Calculated properties

formula  symmetry  theory  result
La2NiAs  Cmcm  r²SCAN+rVV10  cell volume V 435.4 Å³; number of atoms in the cell 16; volume per atom 27.21 Å³
rhombohedral MgSnTe2  R-3m, #166  HSE12s  cell volume V (hexagonal axes) 701.0 Å³; number of atoms in the cell 24
zinc-blende ZnS  F-43m  GGA-PBEsol  cell volume V 153.7 Å³; number of atoms in the cell 8
trigonal WTeO6  P3, #143  GGA-PBEsol  cell volume V 295.3 Å³; number of atoms in the cell 24
hexagonal Hf2W2CN3  P-6m2, #187  PET-OMat-S (machine-learned potential)  cell volume V (Z = 1) 89.81 Å³
rhombohedral NaNi3SnS2  R-3m, #166  r²SCAN  cell volume V (hexagonal axes, 21 atoms) 371.9 Å³
Cd3HgSe4  Pmn21  r²SCAN  cell volume V 464.7 Å³; number of formula units Z 2
rhombohedral LaAuO2  R-3m, #166  GGA-PBE  cell volume V (hexagonal axes) 237.3 Å³; number of formula units Z 3